r2SCAN predicts that AsRb₃ (P6₃/m, No. 176) has a unit cell volume (8 atoms) of 405.4 Å³.
r2SCAN predicts that ZnScAsSe (R3m) has a volume of the unit cell (hexagonal axes) of 307.9 Å³ and a number of atoms in the cell of 12.